Computed values

- SrAu5 in P6/mmm: LDA formation energy -0.45 eV/atom
- KSnClI2 in P21/m: r²SCAN+rVV10 formation energy -1.41 eV/atom
- CaIn5 in Immm: r2SCAN volume per atom 26.1 Å^3/atom
- BaMgB2O5 in C2, +1% biaxial strain in the (100) plane: HSE06 frequency of the lowest Γ-point optical mode (negative values denote imaginary frequencies) 95.97 cm-1